DFT results

compound & space group & theory & remark & result \\
\hline
ScIn2YN4 & P3m1 & PBE & - & cell volume 129.0 Å³; number of atoms in the cell 8; volume per atom 16.13 Å³ \\
SnSSe & P2 & HSE06+D3(BJ) & - & volume of the unit cell (Z = 1) 80.89 Å³ \\
K$_2$Ni$_3$S$_4$ & Fddd & r²SCAN+rVV10 & - & unit-cell volume (Z = 8) 1453 Å³ \\
MoNiSiP & Pnma & PBE & - & unit cell volume (16 atoms) 212.3 Å³ \\
WSeTe & P-3m1 & PBE+rVV10L & - & volume of the unit cell (6 atoms) 139.2 Å³ \\
Ba2(NO3)(OH)3 & P-62m & HSE06 & - & unit cell volume (12 atoms) 160.8 Å³; volume per atom 13.40 Å³ \\
ClK2PPb & #65 & PBE & doubtful: the k-mesh, or the interpolation on it, may be too coarse & volume of the unit cell 346.2 Å³; number of atoms in the cell 10 \\
Al$_3$PAs$_2$ & Cmc2$_1$ & GFN1-xTB (tight binding) & - & volume of the unit cell 515.7 Å³; number of atoms in the cell 24 \\
C$_8$H$_6$BrN & P-1 & PET-OMAD-S+D3(BJ) (machine-learned potential) & - & volume of the unit cell 347.0 Å³; number of formula units Z 2 \\
TiS$_2$ & C2/m & PBEsol & - & unit cell volume 327.8 Å³; number of formula units Z 6; volume per atom 18.21 Å³ \\
GaAlAs$_2$ & Pmc2$_1$ & LDA & - & volume of the conventional unit cell 178.8 Å³; number of formula units Z 2 \\
FeNiPt$_2$ & P4/mmm & r2SCAN & - & unit cell volume (4 atoms) 54.12 Å³; volume per atom 13.53 Å³ \\
Tl$_2$O & P-3m1 & r²SCAN+rVV10 & - & volume of the unit cell (3 atoms) 68.31 Å³ \\
Ti5Ge & Cmmm & r2SCAN & - & unit-cell volume 198.7 Å³; number of atoms in the cell 12 \\
TiTaVN3 & C2 & PET-OMAD-S (machine-learned potential) & - & conventional cell volume (12 atoms) 113.6 Å³ \\
C$_8$H$_{13}$N$_2$O$_5$P & Pc & r²SCAN+rVV10 & - & volume of the unit cell (58 atoms) 509.8 Å³ \\
Ca$_3$Al & Cmcm & PBE & - & cell volume V 554.9 Å³; number of formula units Z 4 \\
Zn2Mg3S4Se & R3m & SevenNet-0 (machine-learned potential) & - & unit cell volume (hexagonal axes) 678.7 Å³; number of formula units Z 3 \\
Li$_2$CdCl$_2$Br$_2$ & Cmmm & PBEsol & - & cell volume V (Z = 2) 307.6 Å³ \\
InPO$_4$ & I4$_1$/amd & PET-OMAD-S (machine-learned potential) & - & cell volume V 265.9 Å³; number of formula units Z 4 \\
TiV$_3$O$_8$ & Immm & SevenNet-l3i5 (machine-learned potential) & - & unit cell volume 250.2 Å³; number of atoms in the cell 24 \\
Cd$_3$TeO$_6$ & P2$_1$/c & PET-MAD-S 1.6 (machine-learned potential) & - & unit cell volume (20 atoms) 251.0 Å³ \\
C15 CaAl$_2$ & - & PBEsol & - & unit cell volume 502.3 Å³; number of atoms in the cell 24 \\
Al5Sb3Te3 & Pmm2 & r2SCAN & - & cell volume V 342.0 Å³; number of atoms in the cell 11; volume per atom 31.09 Å³ \\
TlCu$_2$TaS$_4$ & Ama2 & r²SCAN+rVV10 & - & volume of the conventional unit cell 722.2 Å³; number of formula units Z 4; volume per atom 22.57 Å³ \\
Sc$_3$Ga$_2$N$_5$ & C2/m & PBEsol & - & cell volume V 210.9 Å³; number of atoms in the cell 20; volume per atom 10.55 Å³ \\
LuLiSTe & R-3m & PET-OMat-S (machine-learned potential) & - & conventional cell volume (hexagonal axes, Z = 6) 579.8 Å³ \\
ZrNi2Si2 & I4/mmm & GAM & - & cell volume 130.7 Å³; number of atoms in the cell 10 \\
Y$_5$Si$_3$ & P6$_3$/mcm & PBE & - & volume of the conventional unit cell 394.6 Å³; number of atoms in the cell 16 \\
S & P3$_2$21 & rev-vdW-DF2 & - & unit cell volume 210.6 Å³; number of atoms in the cell 9; volume per atom 23.40 Å³ \\
MoFeSi & F-43m & r2SCAN & - & volume of the unit cell 166.6 Å³; number of atoms in the cell 12 \\
chalcopyrite CdGeP$_2$ & I-42d & revPBE & - & volume of the conventional unit cell 377.6 Å³; number of formula units Z 4 \\